Calculated properties

wolframite-type gallium niobate; r2SCAN; unit cell volume 127.2 Å³; number of atoms in the cell 12; volume per atom 10.60 Å³
tetragonal CuSnO2 [P4mm]; LDA; unit cell volume (4 atoms) 58.21 Å³; volume per atom 14.55 Å³